DFT results

r²SCAN+D4 predicts that selenium(II) bromide (R-3, no. 148) has a volumetric mass density of 4.01 g/cm^3 and an E$_{hull}$ (compound itself excluded from the hull) of 137 meV per atom.
r²SCAN+U predicts that CrSi$_2$O$_5$ (Imma, no. 74) has a volumetric mass density of 2.79 g/cm^3 and an E$_{hull}$ (compound itself excluded from the hull) of 58 meV per atom.